DFT results

Crystal  Space group  Case  Method  Frequency at 50% cumulative lattice thermal conductivity [cm⁻¹]  Frequency at 90% cumulative lattice thermal conductivity [cm⁻¹]
InSSeY  R3m, rhombohedral  for T = 300 K  r2SCAN+rVV10  36  160
Cl2FTb  C2/c, monoclinic  for T = 600 K  r2SCAN meta-GGA  55  186
NaP2  C2/m, monoclinic  for T = 600 K  r2SCAN meta-GGA  82  441
GdLa15O24  C2, monoclinic  for T = 600 K  r2SCAN meta-GGA  46  101
CuGdO3  Pnma, orthorhombic  for T = 600 K  r2SCAN meta-GGA  64  220
Ba2Y(CO3)2F3  Pbcn  at 300 K  r2SCAN meta-GGA  41  103
MgCr2SnSe6  R3  at 600 K  r2SCAN meta-GGA  43  104
AgInSe4Sn  I-4, tetragonal  for T = 300 K  r2SCAN+rVV10  25  48
Cu4MnS7Si2  C2, monoclinic  for T = 600 K  r2SCAN meta-GGA  33  58
La3BiO3  C2/m  at 600 K  r2SCAN meta-GGA  38  131
CoO3Sn  R-3, rhombohedral  for T = 300 K  r2SCAN+U  62  182
OSc2Se2  C2/m, monoclinic  for T = 600 K  r2SCAN meta-GGA  60  171
B2ClO4Pr  P-1, triclinic  for T = 300 K  r2SCAN meta-GGA  105  788
X1-Ho2O5Si  -  for T = 300 K  r2SCAN meta-GGA  56  210
FeVF6  R-3  at 300 K  r2SCAN+U  80  268
olivine-type GeNaO4Tm  -  for T = 300 K  r2SCAN meta-GGA  54  127